Mg₆GaAl₂ (space group C2/c) / r2SCAN meta-GGA / mean Bader charge (Mg) 1.07 e / mean Bader charge (Ga) -3.00 e / mean Bader charge (Al) -1.70 e
CaCm2Te4 (space group P2/m) / r2SCAN+rVV10 / mean Bader charge (Ca) 1.47 e / mean Bader charge (Cm) 1.64 e / mean Bader charge (Te) -1.19 e